DFT results

Mn$_3$Zn$_2$ (I4/mmm), double counting: fixed, kelvin: 600
functional: PBEsol+DMFT at 600 K with a fixed double counting, paramagnetic
paramagnetic DMFT band gap: 0.0 eV
maximum persistent local magnetic moment along one axis in the paramagnetic state (DMFT): 3.3 μ_B
maximum DMFT instantaneous local moment √⟨m_z²⟩: 3.46 μ_B

Co2Ni2Zn (I4/mmm), double counting: fixed, kelvin: 600
functional: PBEsol+DMFT at 600 K with a fixed double counting, paramagnetic
paramagnetic DMFT band gap: 0.0 eV
DMFT mass enhancement: 2.3
γ$_{DMFT}$ per f.u.: 65.4 mJ/(mol K²)
maximum persistent local magnetic moment along one axis in the paramagnetic state (DMFT): 0.9 μ_B
maximum DMFT instantaneous local moment √⟨m_z²⟩: 1.65 μ_B

Mn$_8$Al$_9$Si$_7$ (P4mm), double counting: fixed, kelvin: 600
functional: PBEsol+DMFT at 600 K with a fixed double counting, paramagnetic
paramagnetic DMFT band gap: 0.0 eV
DMFT mass enhancement: 1.4
γ$_{DMFT}$ per f.u.: 43.8 mJ/(mol K²)
maximum persistent local magnetic moment along one axis in the paramagnetic state (DMFT): 0.3 μ_B
maximum DMFT instantaneous local moment √⟨m_z²⟩: 1.79 μ_B

NiCr$_2$O$_4$ (I4$_1$/amd), double counting: following, kelvin: 600
functional: PBEsol+DMFT at 600 K, paramagnetic
paramagnetic DMFT band gap: 2.5 eV
maximum persistent local magnetic moment along one axis in the paramagnetic state (DMFT): 2.9 μ_B
maximum DMFT instantaneous local moment √⟨m_z²⟩: 3.05 μ_B
observed: NiCr2O4 (spinel, Fd-3m): optical gap 1.8 eV (ceramic, 298 K, UV-Vis absorption)